a (105)-oriented Ni$_3$Fe$_7$ surface (space group P4/mmm) was studied in r²SCAN, where its work function Φ equals 4.8 eV. Within r2SCAN+rVV10, a (100)-oriented ZrNiGeAs surface (space group P4/nmm) (3.7 Å film) is found to have a work function Φ of 4.2 eV. Within r²SCAN, the (0001) surface of Ag4Cd2Al3 (space group P63/mmc) is found to have a work function Φ of 4.3 eV. a (11$\bar{2}$1)-oriented InAuTb surface (space group P$\bar{6}$2m) (outermost layer AuIn, subsurface Tb) was studied in r²SCAN, where its work function Φ equals 4.1 eV. Within r²SCAN, a (10$\bar{1}$1)-oriented skutterudite Co$_2$Ge$_3$S$_3$ surface (space group R$\bar{3}$) (outermost layer GeS$_2$, subsurface Ge) is found to have a work function Φ of 4.7 eV. a (10$\bar{1}$0)-oriented PdCo$_2$ surface (space group P$\bar{6}$2m) (15.5 Å film) was studied in HSEsol, where its work function Φ equals 4.4 eV. Within r²SCAN, a (001)-oriented Mn$_5$Si surface (space group Cmmm) (outermost layer Mn$_2$Si, subsurface 3 Mn) is found to have a work function Φ of 4.2 eV. Within r²SCAN, a (110)-oriented inverse Heusler GaRhMn$_2$ surface (outermost layer GaRhMn2, subsurface GaRhMn2) is found to have a work function Φ of 4.6 eV. The (100) surface of Cr3Ge (space group Pm-3n) (no spin) was studied in PBEsol, where its work function Φ equals 4.5 eV. a (110)-oriented skutterudite rhodium triphosphide surface (outermost layer a half-occupied layer of P, subsurface 2 P) was studied in r²SCAN, where its work function Φ equals 5.0 eV. Within r²SCAN, the (01-15) surface of Li2MgGa (space group R-3m) is found to have a work function Φ of 3.3 eV. Within PBEsol, a (100)-oriented WV surface (space group Cmmm) (4.6 Å film) is found to have a work function Φ of 4.0 eV. Within r²SCAN, a (40$\bar{1}$)-oriented Ti$_5$KSe$_8$ surface (space group C2/m) (outermost layer a half-occupied layer of Se, subsurface Ti) is found to have a work function Φ of 4.4 eV. The (103) surface of Ca3PdAg2 (space group P4/mmm) (ending in Ca3PdAg2 over Ca3PdAg2) was studied in r²SCAN, where its work function Φ equals 2.9 eV. Within HSE12s, a (110)-oriented AuTa surface (space group P4/mmm) (12.2 Å film) is found to have a work function Φ of 4.3 eV. a (01$\bar{1}$2)-oriented Al$_7$Au$_3$Nd surface (space group R$\bar{3}$c) (outermost layer a half-occupied layer of Al, subsurface Au) was studied in r²SCAN, where its work function Φ equals 4.2 eV. a (010)-oriented Ga$_5$Co$_6$Ge surface (space group Cmmm) (6.0 Å film) was studied in HSE03 (remark: doubtful), where its work function Φ equals 4.2 eV. Within r²SCAN, the (11-23) surface of Y2NiIr3 (space group R-3m) (no spin) is found to have a work function Φ of 3.8 eV. Within r²SCAN, a (111)-oriented eta-Sn$_4$Au surface (space group Ccce) is found to have a work function Φ of 4.2 eV. Within r²SCAN, a (111)-oriented GaTi$_2$GeC surface (space group P2$_1$/m) is found to have a work function Φ of 4.1 eV. a (100)-oriented AuCu3-type Pd$_3$Y surface (outermost layer YPd, subsurface 2 Pd) was studied in r²SCAN, where its work function Φ equals 3.7 eV. The (001) facet of Li4Nd3Ge4 (space group #71) (Nd termination above NdGe2) was studied in r²SCAN, where its work function Φ equals 2.1 eV. Within r²SCAN, the (20-21) surface of h-ZrRuP (space group P-62m) is found to have a work function Φ of 3.9 eV. a (100)-oriented cubic Cu$_5$Lu surface (outermost layer 2 Cu, subsurface Lu) was studied in r²SCAN, where its work function Φ equals 4.3 eV. a (01$\bar{1}$2)-oriented CuNiSb$_2$ surface (space group P$\bar{3}$m1) (no spin) was studied in r²SCAN, where its work function Φ equals 4.6 eV. a (021)-oriented CuZr$_2$Si$_4$ surface (space group Cmcm) was studied in r²SCAN, where its work function Φ equals 4.6 eV. The (110) surface of Ta4C3 (space group P4122) was studied in r²SCAN, where its work function Φ equals 3.7 eV. Within r²SCAN, the (103) surface of YTiGe (space group I4/mmm) (ending in Ge over Y2Ti) is found to have a work function Φ of 4.1 eV. The (01-15) surface of Nb2B2C (space group R-3m) was studied in r²SCAN, where its work function Φ equals 4.1 eV. The (100) surface of Ba2ScO4 (space group I4/mmm) (10.3 Å film) was studied in HSE06, where its work function Φ equals 5.0 eV. a (20$\bar{2}$1)-oriented Mo$_9$Se$_{11}$ surface (space group P6$_3$/m) was studied in r²SCAN, where its work function Φ equals 5.5 eV. Within r²SCAN, a (100)-oriented Sc$_4$AsS$_2$ surface (space group Cmcm) (outermost layer Sc$_4$AsS$_2$, subsurface Sc$_4$AsS$_2$) is found to have a work function Φ of 3.5 eV.